r²SCAN+D3(BJ) predicts that As substituting for O in KZn2BO3Br2 (R32) (1 in 12) has a total magnetization of the cell of 1 μB and a maximum atom-resolved spin moment of 0.246 μB.
r²SCAN predicts that the neutral point defect V_Cd (site 1 of 4) in Cd7S5Se2 (I-4m2, No. 119) (28-site supercell) has a total magnetization of the cell of 1.964 μB and a maximum atom-resolved spin moment of 0.330 μB.
mBEEF gives the point defect Re_Ga in spinel zinc gallate (25% Re-doped) a total magnetization of the cell of 2.083 μB and a maximum atom-resolved spin moment of 1.777 μB.
LDA gives the point defect O_As (site 4 of 4) in ordered Ga0.5Al0.5P0.25As0.75 (Cm, No. 8) (1 in every 12 substituted) (remark: doubtful) a total magnetization of the cell of 0.100 μB and a maximum atom-resolved spin moment of 0.052 μB.
rVV10 predicts that Cr substituting for Hf in 1T-HfS2 (P-3m1) (1 in 9) (remark: doubtful: the moment doesn't fit the electron count, so bands are partly filled on this k-mesh) has a total magnetization of the cell of 2.559 μB and a maximum atom-resolved spin moment of 2.606 μB.
rev-vdW-DF2 gives K substituting for Sr in SrBi2O4 (C2/m) (1 in 4) a total magnetization of the cell of 0.999 μB and a maximum atom-resolved spin moment of 0.230 μB.
r²SCAN+D3(BJ) gives the point defect Sn_Bi in BiTeO3I (P21/c, No. 14) (1 in every 4 substituted) a total magnetization of the cell of 1 μB and a maximum atom-resolved spin moment of 0.189 μB.
r²SCAN+D3(BJ)-ATM gives the neutral point defect Ne_i in Cs2V5O13 (I4mm, No. 107) (40-site supercell) a total magnetization of the cell of 2 μB and a maximum atom-resolved spin moment of 0.604 μB.
BLYP gives the point defect Te_I (site 1 of 2) in cesium chromium triiodide (Pbcn, No. 60) (1 in every 24 substituted) a total magnetization of the cell of 31 μB and a maximum atom-resolved spin moment of 3.671 μB.
HSE predicts that the neutral point defect V_Mg in ordered Mg0.25Cd0.5Hg0.25S (P3m1, No. 156) (32-site supercell) (remark: doubtful) has a total magnetization of the cell of 1.999 μB.
r²SCANh predicts that the point defect Ag_Hg in Mg3HgZn2Te6 (P3m1, No. 156) (1 in every 4 substituted) (remark: doubtful) has a total magnetization of the cell of 0.000 μB and a maximum atom-resolved spin moment of 0.000 μB.
r²SCAN+rVV10 predicts that the neutral point defect v_O (2-fold site) in K2BaMnV2O8 (P-3m1, No. 164) (28-site supercell) has a total magnetization of the cell of 10 μB and a maximum atom-resolved spin moment of 4.282 μB.
r²SCAN+rVV10 gives the point defect F_O (2-fold site) in MnHfAs2O8 (I-4m2, No. 119) (1 in every 24 substituted) (remark: not the ground state) a total magnetization of the cell of 16 μB and a maximum atom-resolved spin moment of 4.429 μB.
mTASK predicts that As substituting for C in Y2CBr2 (R-3m) (1 in 7) (remark: doubtful) has a total magnetization of the cell of 0.333 μB and a maximum atom-resolved spin moment of 0.032 μB.
HSE06+D3(BJ) gives In substituting for Si in SiBiSe3 (R-3) (1 in 6) (remark: doubtful) a total magnetization of the cell of 0.500 μB and a maximum atom-resolved spin moment of 0.051 μB.
AK13 gives the neutral point defect Cu_i in Na6OTe2 (P-3m1, No. 164) (27-site supercell) a total magnetization of the cell of 1 μB and a maximum atom-resolved spin moment of 0.279 μB.
LDA predicts that the point defect S_Br in BaH2O7Br2 (C2/c, No. 15) (1 in every 4 substituted) has a total magnetization of the cell of 1 μB and a maximum atom-resolved spin moment of 0.129 μB.
r²SCAN+rVV10 predicts that the point defect Sn_Sb (site 2 of 2) in ordered AlAs0.4Sb0.6 (Cm, No. 8) (1 in every 9 substituted) (remark: doubtful) has a total magnetization of the cell of 0.000 μB and a maximum atom-resolved spin moment of 0.000 μB.
LDA gives the point defect Fe_Pt in 1T-platinum(IV) sulfide (1 in every 9 substituted) (remark: doubtful: the moment doesn't fit the electron count, so bands are partly filled on this k-mesh) a total magnetization of the cell of 1.475 μB and a maximum atom-resolved spin moment of 1.177 μB.
HSE gives P substituting for S (site 1 of 2) in Cd7S4Se3 (R3) (1 in 8) (remark: doubtful) a total magnetization of the cell of 0.995 μB and a maximum atom-resolved spin moment of 0.165 μB.
GGA-PBEsol gives the neutral point defect H_i in ordered Cs0.5Rb0.5InO (Cm, No. 8) (36-site supercell) a total magnetization of the cell of 1 μB and a maximum atom-resolved spin moment of 0.091 μB.
HSE12 gives the neutral point defect Ni_Pt in Ca3Pt2Ni7 (R-3m, No. 166) (36-site supercell) (remark: doubtful) a total magnetization of the cell of 10.23 μB.
r²SCAN predicts that the point defect Hg_Ag in ordered Cs1.5K0.5AgSb (Pm, No. 6) (1 in every 8 substituted) (remark: doubtful) has a total magnetization of the cell of 0.500 μB and a maximum atom-resolved spin moment of 0.050 μB.
PBEsol+SOC predicts that the point defect Sb_V in VWMoMn (F-43m, No. 216) (1 in every 8 substituted) (remark: doubtful: the result may owe much to the strain of another method's geometry) has a total magnetization of the cell of 1.952 μB, a maximum atom-resolved spin moment of 0.463 μB and a maximum absolute site-resolved orbital moment m_orb of 0.014 μB.